monoclinic CaMnCmTiO₆ (space group Pc, No. 7) by r2SCAN+U -> site moments (Mn) -3.28 μB, site moments (Cm) 6.38 μB, site moments (Ti) -0.04 μB
triclinic AlGaSSe₂ (space group P1, No. 1) by HSE06 -> density 3.456 g/cm³, mean distance to the nearest neighbour 2.295 Å, lattice constant a 6.974 Å, lattice constant b 7.003 Å, lattice constant c 11.28 Å
perovskite HoO₃Sc, at 300 K by r2SCAN -> cubic forces at classical thermal displacements percent of harmonic 14, four phonon percent of heat carrying phonons scattering 19, tunnelling percent of conductivity 18
TlPaOBr4 (space group C2/m) by r2SCAN+rVV10 -> exfoliation energy 13.3 meV/Å², exfoliation energy 63 meV/atom, layer ionisation energy 7.47 eV